DFT results

Crystal  Symmetry  Method  Electronic specific heat coefficient γ [mJ/(mol K²)]
L12 PdAu<sub>3</sub>  Pm-3m, #221  PBEsol with the coupling to phonons  3.48
CsCl-type CaPd  Pm-3m, #221  PBEsol with the coupling to phonons  1.94
SrCuAl2Si  I4mm  PBEsol with the coupling to phonons  3.34
Pt<sub>3</sub>Bi<sub>2</sub>  R-3m, #166  PBEsol with the coupling to phonons  6.67
ScHfSb  P4/nmm, #129  PBEsol with the coupling to phonons  8.66
Heusler Cu<sub>2</sub>ZrAl  -  PBEsol with the coupling to phonons  4.22
SrAuAl  P2<sub>1</sub>3, #198  PBEsol with the coupling to phonons  2.28
Ag<sub>2</sub>Pb<sub>3</sub>Bi  Fmm2, #42  PBEsol with the coupling to phonons  10.56
YC<sub>4</sub>  Cmcm, #63  PBEsol with the coupling to phonons  2.71
ScRhPdPb  I-4m2, #119  PBEsol with the coupling to phonons  5.79
Na<sub>2</sub>Ti<sub>2</sub>As<sub>2</sub>H  I4/mmm, #139  PBEsol with the coupling to phonons  6.96
Mg6AuPb2  P-62m  PBEsol with the coupling to phonons  9.56
Ca<sub>2</sub>Pd<sub>2</sub>Cd  Immm, #71  PBEsol with the coupling to phonons  6.00
Ti2MoGeC2  P63/mmc  PBEsol with the coupling to phonons  9.71
Rh<sub>2</sub>ZrGa  I4/mmm, #139  PBEsol with the coupling to phonons  3.14
C15 ThMg<sub>2</sub>  -  PBEsol with the coupling to phonons  9.60
B2 ScRu  Pm-3m  PBEsol with the coupling to phonons  5.60
BaPd  Cmcm, #63  PBEsol with the coupling to phonons  0.92
TlPbSe<sub>2</sub>  P4/mmm, #123  PBEsol with the coupling to phonons  10.79
AuBi<sub>2</sub>  Pa-3, #205  PBEsol with the coupling to phonons  5.93
Sr<sub>2</sub>InGe<sub>2</sub>  P4/mbm, #127  PBEsol with the coupling to phonons  10.03
ThAg<sub>2</sub>  P6/mmm, #191  PBEsol with the coupling to phonons  4.34
Mg<sub>3</sub>Ga  Pm-3m, #221  PBEsol with the coupling to phonons  5.54
LaOs  P63/mmc  PBEsol with the coupling to phonons  2.63